Computed values

At the r2SCAN meta-GGA level, Fe2PtCu [Cmmm] shows a magnetic moment of 6.41 μB/formula unit.
At the r2SCAN meta-GGA level, V₂WCo [P4/mmm] shows a magnetic moment of 1.3 μB/formula unit.
According to OFR2, MnCo₃ [P6̄m2] (remark: doubtful) has a magnetic moment of 3.41 μB/formula unit.
According to OFR2, MnAu5Sb [P4/mmm] (remark: other calculations of this phase find no net moment) has a magnetic moment of 4.52 μB/formula unit.
At the r2SCAN+rVV10 level, Mg₃W₄Se₈Br₆ [P312] shows a magnetic moment of 0.00 μB/formula unit.
At the r2SCAN meta-GGA level, (H3O)ZnAsO4 [P1] shows a magnetic moment of 0.00 μB/formula unit.
According to r2SCAN+rVV10, Li3ZnInGe2 [R3m] has a magnetic moment of 0.00 μB/formula unit.
According to PBE0, Ca₇Mg₄NiO₁₂ [P3m1] (remark: the magnetic order is undecided) has a magnetic moment of 2.00 μB/formula unit.
At the r2SCAN meta-GGA level, Sr8Pd23HfO32 [I-4m2] shows a magnetic moment of 0.00 μB/formula unit.
According to r2SCANh, SrO [R3m] has a magnetic moment of 0.00 μB/formula unit.
At the HSE06 hybrid DFT level, AlNi₆Cu [P4/mmm] shows a magnetic moment of 3.29 μB/formula unit.
According to r2SCAN meta-GGA, Th₃Ti₂N₆ [I4/mmm] has a magnetic moment of 0.00 μB/formula unit.
At the HSE06+D3 level, r-BN [R3m] shows a magnetic moment of 0.00 μB/formula unit.
At the r2SCAN meta-GGA level, Al3(BO3)2F3 [R32] shows a magnetic moment of 0.00 μB/formula unit.
At the vdW-DF-C09 level, TlTiSe₂ [C2/c] (remark: another spin order may be lower) shows a magnetic moment of 1.0 μB/formula unit.
According to r2SCAN meta-GGA, Ce3Re2N6 [I4/mmm] has a magnetic moment of 1.40 μB/formula unit.
At the r2SCAN meta-GGA level, LiGdMo₂O₈ [I4̄] (remark: the magnetic order is undecided) shows a magnetic moment of 7.00 μB/formula unit.
At the r2SCAN+rVV10 level, Cs₂TaCl₆ [Fm3̄m] shows a magnetic moment of 1.00 μB/formula unit.
At the DFT (PBE) level, Mn₂PdPt [I4/mmm] shows a magnetic moment of 0.00 μB/formula unit.
At the vdW-DF-cx level, BiSbTe₃ [R3m] shows a magnetic moment of 0.00 μB/formula unit.
According to r2SCAN meta-GGA, Rb₃NiO₃ [Imm2] has a magnetic moment of 0.00 μB/formula unit.
At the r2SCAN meta-GGA level, HfMnB₄ [Cmmm] shows a magnetic moment of 0.00 μB/formula unit.
According to HSE06 hybrid DFT, Cs₂KCrBrCl₅ [I4mm] (remark: another spin order may be lower) has a magnetic moment of 3.0 μB/formula unit.
At the r2SCAN meta-GGA level, TiCoNiCu [F4̄3m] shows a magnetic moment of 0.00 μB/formula unit.